Calculated properties

chalcopyrite CuBSe₂ by r2SCAN+rVV10 → unit cell volume 267.7 Å³, number of formula units Z 4
tetragonal LaCoPtSi₂ (P4/nmm) by HSE03 → unit cell volume 171.8 Å³, number of formula units Z 2
triclinic ZrTiZn₄Al₁₀ (P-1) by HSE06 hybrid DFT → unit cell volume 265.9 Å³, number of atoms in the cell 16
tetragonal InGa₂AlP₄ (P-4m2) by PBE+D4 → unit cell volume (8 atoms) 172.4 Å³